{"compound": "La4O12Zr3", "space_group": "P-1", "method": "DFT-r2SCAN", "La root mean square displacement (1D RMSD) at 0 K [Å]": 0.032, "Zr root mean square displacement (1D RMSD) at 0 K [Å]": 0.033, "O root mean square displacement (1D RMSD) at 0 K [Å]": 0.057}
{"compound": "AgAuCs2S2", "space_group": "Ama2", "method": "DFT-HSE06", "calculated band gap [eV]": 0.88}
{"compound": "Na2Mn(NH2)4", "space_group": "P21/c", "system": "(010) surface, ending in half a plane of H over H, H, N, H, N, Na, H, Mn, N, NaH, H, N, H, H, N, H, NaH, N, Mn, H, Na, N, H, N, H, H, 2 H and H, from the bulk band edges", "method": "DFT-r2SCAN", "E_vac − E_VBM [eV]": 3.40}
{"compound": "chalcopyrite GeMgSb2", "system": "electron carriers", "method": "r²SCAN + spin-orbit coupling", "remark": "The undoped crystal's own electrons and holes change the coefficient by 10 μV/K or more up to 10¹⁸ per cm³ at 600 K and up to 10¹⁹ at 900 K, and the second set's often at heavier doping and lower temperature too. Those values hang on the gap, and on giving electrons and holes the same relaxation time. r2SCAN usually makes a gap too narrow. HSE06 gives these bands a gap of 0.87 eV", "Seebeck coefficient at room temperature and a carrier concentration of 1e+18 cm⁻³ [μV K⁻¹]": -455, "Seebeck coefficient at room temperature and a carrier concentration of 1e+19 cm⁻³ [μV K⁻¹]": -271, "Seebeck coefficient at room temperature and a carrier concentration of 1e+20 cm⁻³ [μV K⁻¹]": -144, "Seebeck coefficient at room temperature and a carrier concentration of 1e+21 cm⁻³ [μV K⁻¹]": -50}
{"compound": "Cl6In2RbSc", "space_group": "R3", "system": "neutral missing In atom (v_In) (site 1 of 2), 30-atom supercell", "method": "DFT-PBEsol", "mean radial displacement of the defect's first coordination shell (positive outward) [Å]": 0.294, "displacement d_max of the most displaced host atom [Å]": 3.037}
{"compound": "Ce2Li3NaSe6", "space_group": "C2/m", "method": "DFT-r2SCAN", "energy separation between the two highest valence bands [eV]": 0.36}
{"compound": "RhRuTe6", "space_group": "P-1", "method": "r²SCAN+rVV10", "Te 5p orbital occupancy per atom": 4.0, "centroid of the occupied Te 5p PDOS (EF = 0) [eV]": -3.40}
{"compound": "B1 BaSe", "system": "cell and ions relaxed in r2SCAN+rVV10", "method": "r²SCAN+rVV10 with independent particles and HSE06's gap", "clamped-ion dielectric permittivity ε(∞)": 4.78, "experiment": "electronic permittivity 4.97 (rock-salt)"}
{"compound": "As3Be2Ge2P", "space_group": "C2", "method": "HSE06 + spin-orbit coupling", "ratio of electrical conductivity to relaxation time at 600 K without doping [×10¹⁸ per Ω m s]": 2.3e-05, "ratio of electrical conductivity to relaxation time at 900 K without doping [×10¹⁸ per Ω m s]": 0.0028}
{"compound": "I4/m Ga2Te5(101) on F-43m CdTe(100)", "method": "r²SCAN+rVV10 with HSE06 band edges", "valence band step from CdTe to Ga2Te5 [eV]": -0.0788, "conduction band step from CdTe to Ga2Te5 [eV]": 0.125}
{"compound": "Cu3Pt6Ti", "space_group": "P2_1/m", "method": "DFT-r2SCAN", "Fermi-level density of states [per eV per atom]": 0.53}
{"compound": "O4RhTa(110) surface", "space_group": "I4_1md", "system": "top layer 2 O, then RhTa, from the bulk band edges", "method": "DFT-r2SCAN", "surface electron affinity χ [eV]": 5.42}